Simulation summary

Q: What does DFT (PBEsol) give for C₂CdNiO₆ in R3̄?
A: The cell volume V (hexagonal axes) is 300.3 Å³ and the number of formula units Z is 3.

Q: What does DFT (PBEsol) give for Al₄NiRu₃ in Cmmm?
A: The cell volume V is 205.9 Å³ and the number of atoms in the cell is 16.

Task: estimate the DFT (r2SCAN) result for CsLaO₄Si in P2₁/c.
Answer: cell volume V (28 atoms) 448.6 Å³

Task: estimate the DFT (r2SCAN) result for In₄Pt₂Y₅ in Pbam.
Answer: cell volume V (Z = 2) 536.8 Å³ and volume per atom 24.40 Å³